Computed values

[r²SCAN+rVV10] ZnTe(110) grown on Pb₃O₄(100): work of separation (WoS) = 0.29 J/m2, shortest interatomic distance across the interface = 2.02 Å, dipole-induced potential shift at the interface = 0.43 eV
[r²SCAN+rVV10] YNi₂(111) grown on Ti₂O₃(0001): work of separation (WoS) = 3.46 J/m2, shortest interatomic distance across the interface = 2.27 Å, contact potential difference = -0.17 eV
[r²SCAN+rVV10] I-42d AgAlS2(101) on Ima2 Sr2In2O5(100): work of separation (WoS) = 1.85 J/m2, shortest interatomic distance across the interface = 1.73 Å, dipole-induced potential shift at the interface = 0.53 eV
[r²SCAN+rVV10] R-3m NaHoS2(10-14) on I4/mmm BaO2(001): work of separation (WoS) = 1.09 J/m2, shortest interatomic distance across the interface = 2.25 Å, dipole-induced potential shift at the interface = 1.48 eV
[r²SCAN+rVV10] Ti₅Al₂C₃(0001) grown on TiO₂(112) [I4₁/amd] (remark: this method failed a lab check: work of separation): work of separation (WoS) = 3.00 J/m2
[r²SCAN+rVV10] Mg₃NF₃(100) grown on hexagonal MoTe₂(0001): work of separation (WoS) = 0.41 J/m2, shortest interatomic distance across the interface = 3.25 Å, dipole-induced potential shift at the interface = -0.22 eV
[r²SCAN+rVV10] CrSBr(001) grown on Ge(110): work of separation (WoS) = 0.25 J/m2, shortest interatomic distance across the interface = 3.49 Å, dipole-induced potential shift at the interface = 0.95 eV
[r²SCAN+rVV10] Pm-3m ThRh3(100) on Fm-3m TaN(100), fit 2: work of separation (WoS) = 4.08 J/m2, shortest interatomic distance across the interface = 2.30 Å, contact potential difference = 1.81 eV
[r²SCAN+rVV10] CeO₂(111) grown on Ge(111): work of separation (WoS) = 2.05 J/m2, shortest interatomic distance across the interface = 1.80 Å, dipole-induced potential shift at the interface = -0.0282 eV
[r²SCAN+rVV10] Fm-3m ScAs(100) on Pnma LaRhO3(001) (remark: this method failed a lab check: work of separation): work of separation (WoS) = 1.57 J/m2
[r²SCAN+rVV10] Ti₂AlN(0001) grown on PtSi(011): work of separation (WoS) = 3.97 J/m2, shortest interatomic distance across the interface = 2.42 Å, contact potential difference = -0.138 eV
[r²SCAN+rVV10] Pnma Ba3GeO(010) on Pm-3m LaAlO3(100): work of separation (WoS) = 2.49 J/m2, shortest interatomic distance across the interface = 1.97 Å, dipole-induced potential shift at the interface = 0.698 eV
[r²SCAN+rVV10] Na(110) grown on RbI(100), fit 3 (remark: this method failed a lab check: work of separation): work of separation (WoS) = 0.148 J/m2
[r²SCAN+rVV10] Ta₂O₅(100) grown on MgSiN₂(010): work of separation (WoS) = 2.66 J/m2, shortest interatomic distance across the interface = 1.70 Å, dipole-induced potential shift at the interface = 1.78 eV
[r²SCAN+rVV10] Co₂MnGe(100) grown on LaPt₂(100), fit 2: work of separation (WoS) = 3.53 J/m2, shortest interatomic distance across the interface = 2.57 Å, contact potential difference = 0.322 eV
[r²SCAN+rVV10] CaF₂(111) grown on RbTmS₂(0001): work of separation (WoS) = 0.205 J/m2, shortest interatomic distance across the interface = 3.09 Å, dipole-induced potential shift at the interface = 0.439 eV